When CsVCl3 in P63/mmc, #194 is calculated with PBEsol+SOC (remark: other calculations of this phase find no net moment), the net magnetic moment is 2.4 μB/formula unit.
When KNpH2Cl8 in P-1, #2 is calculated with r2SCAN+rVV10, the net magnetic moment is 0.00 μB/formula unit.
We ran DFT (r2SCAN) on Sb7AsO12 in R3m, #160 and found that its net magnetic moment is 0.00 μB/formula unit.
When Li2CeScSe4 in P2/m is calculated with DFT (r2SCAN), the net magnetic moment is 1.00 μB/formula unit.
When CaCoNiBi2 in I-4m2, #119 is calculated with DFT (r2SCAN) (remark: another spin order may be lower), the net magnetic moment is 1.72 μB/formula unit.
We ran DFT (r2SCAN) on SmLuO3 in Pnma (remark: 4f moments left out) and found that its net magnetic moment is 0.00 μB/formula unit.
We ran DFT (r2SCAN) on TiRuSn in Pnma, #62 and found that its net magnetic moment is 0.41 μB/formula unit.
When α-Ti2Be17 is calculated with DFT (r2SCAN), the net magnetic moment is 0.00 μB/formula unit.
We ran DFT (r2SCAN) on ThNpCN in P4/nmm, #129 and found that its net magnetic moment is 0.00 μB/formula unit.
We ran DFT-PBEsol on MnZnSn in P4/nmm, #129 (remark: not the ground state) and found that its net magnetic moment is 2.20 μB/formula unit.
We ran r2SCANh on Y11AgGa20O48 in C2, #5 and found that its net magnetic moment is 0.00 μB/formula unit.
When PrRu4P12 in Im-3 is calculated with r2SCANh (remark: 4f moments left out), the net magnetic moment is 0.56 μB/formula unit.
We ran PBE0 on ZnTiO3 in Imma, #74 and found that its net magnetic moment is 0.00 μB/formula unit.
We ran DFT (r2SCAN) on YHf5N6 in C2/m, #12 and found that its net magnetic moment is 0.00 μB/formula unit.
When CuCo4Pd2Te12 in P-31m, #162 is calculated with r2SCAN+rVV10, the net magnetic moment is 0.00 μB/formula unit.
We ran r2SCANh on BiRhTi4Sn14O40 in P1, #1 and found that its net magnetic moment is 0.00 μB/formula unit.